tetragonal bismuth oxyselenide (space group I4/mmm) / GGA-PBE / volume of the conventional unit cell (10 atoms) 191.6 Å³ / volume per atom 19.16 Å³
tetragonal RbSrFe$_{4}$P$_{4}$ (space group P4/mmm) / r2SCAN meta-GGA / volume of the unit cell (10 atoms) 191.5 Å³
tetragonal CdHgTe$_{2}$ (space group P$\bar{4}$m2) / r2SCAN meta-GGA / unit cell volume 141.6 Å³ / number of formula units Z 1
rhombohedral PbGe$_{4}$ (space group R3m) / r2SCAN meta-GGA / unit cell volume (hexagonal axes) 790.8 Å³ / number of atoms in the cell 30